DFT results

Q: What does PBE give for AlCo3 (No. 164) (remark: not the ground state)?
A: The conventional cell volume is 46.36 Å³ and the number of atoms in the cell is 4.

Q: What does HSE06 give for Mg4PS4Sc (No. 129)?
A: The conventional cell volume (Z = 2) is 356.6 Å³ and the volume per atom is 17.83 Å³.

Task: estimate the MS2 result for NiSO4 (Cmcm).
Answer: conventional cell volume 255.6 Å³ and number of atoms in the cell 24

Q: What does r2SCANh give for CaHf2O12SrTa4 (No. 11)?
A: The conventional cell volume (40 atoms) is 500.0 Å³ and the volume per atom is 12.50 Å³.

Task: estimate the PBEsol result for spinel cadmium gallate (No. 227).
Answer: conventional cell volume (56 atoms) 640.1 Å³

Q: What does PBEsol give for mercury telluride (HgTe) (No. 136)?
A: The conventional cell volume is 293.2 Å³ and the number of formula units Z is 4.

Task: estimate the MACE-MPA-0 (machine-learned potential) result for NbTa2 (No. 139).
Answer: conventional cell volume 109.7 Å³, number of atoms in the cell 6 and volume per atom 18.29 Å³

Q: What does PBE give for Ba2Ge2IrLi (No. 4)?
A: The conventional cell volume is 330.5 Å³, the number of atoms in the cell is 12 and the volume per atom is 27.54 Å³.

Q: What does EAM (force field) give for FeNi3 (No. 47)?
A: The conventional cell volume is 42.08 Å³ and the number of formula units Z is 1.

Q: What does WC give for SrC2 (C2/m)?
A: The conventional cell volume is 226.6 Å³ and the number of formula units Z is 4.

Task: estimate the r2SCAN+D3(BJ)-ATM result for Cs2HKO8Se2 (No. 12).
Answer: conventional cell volume (28 atoms) 502.3 Å³

Q: What does HSE06 give for GaGeNb10 (No. 12)?
A: The conventional cell volume (Z = 2) is 415.3 Å³.

Task: estimate the r2SCAN+rVV10 result for NbTa2Te2 (No. 139).
Answer: conventional cell volume (10 atoms) 224.5 Å³

Q: What does r²SCAN give for titanium nitride (TiN)?
A: The conventional cell volume (Z = 4) is 76.19 Å³.

Task: estimate the r²SCAN result for AgRh2Sc3 (No. 123).
Answer: conventional cell volume (Z = 1) 106.1 Å³ and volume per atom 17.69 Å³

Q: What does PET-OMat-S (machine-learned potential) give for AuCuPd4Sn2 (No. 38)?
A: The conventional cell volume is 265.7 Å³ and the number of formula units Z is 2.

Q: What does r2SCAN+rVV10 give for KS4 (No. 5)?
A: The conventional cell volume (20 atoms) is 550.4 Å³ and the volume per atom is 27.52 Å³.

Q: What does PBE give for HfN2Zr (No. 123)?
A: The conventional cell volume is 48.02 Å³ and the number of formula units Z is 1.

Q: What does PBEsol give for Pb2SeTe (No. 166)?
A: The conventional cell volume (hexagonal axes) is 369.6 Å³, the number of formula units Z is 3 and the volume per atom is 30.80 Å³.

Task: estimate the revTPSS result for SiSn (P3m1).
Answer: conventional cell volume 273.4 Å³ and number of formula units Z 5

Task: estimate the r²SCAN result for AlMnNb6 (No. 200).
Answer: conventional cell volume 138.2 Å³, number of formula units Z 1 and volume per atom 17.27 Å³

Task: estimate the r²SCAN result for MnNi5 (No. 65).
Answer: conventional cell volume (12 atoms) 131.5 Å³

Q: What does mBEEF give for C3Si2Zr (No. 44)?
A: The conventional cell volume (Z = 2) is 144.4 Å³.

Q: What does r2SCAN+rVV10 give for Cl3I4SSb3 (No. 156)?
A: The conventional cell volume (Z = 1) is 390.7 Å³.